First-principles data

In experiments on NdNbO4 (C2/c), the static permittivity is 19.6 (ceramic, microwave frequency). r²SCAN predicts that NdNbO4 (C2/c) has an εs of 20.6.
r²SCAN predicts that SrAu2 (P6/mmm) has a ρ_calc of 10.47 g cm⁻³, a decomposition energy ΔEd (compound minus competing phases) of -54 meV atom⁻¹, an atomisation energy per atom of 3.67 eV/atom and a total density of states (TDOS) at EF of 0.29 per eV per atom.